Simulation summary

Calculations on WRuCu (space group I4mm) (+2% biaxial strain in the (110) plane) with r2SCAN meta-GGA yield a (110) out-of-plane strain of -1.198 %.
Calculations on TlSe-type InGaTe₂ (space group I4/mcm, #140) (under biaxial strain of +1% in the (110) plane) with r2SCAN meta-GGA yield a (110) out-of-plane strain of -0.664 %.